First-principles data

| Formula | Space group | System | Theory | Computed electronic band gap [eV] |
|---|---|---|---|---|
| Ge5Si2 | R3m | at 6 GPa | HSE06 | 0.92 |
| Ag2Cl8NaSb | No. 2 | - | HSE06 | 1.49 |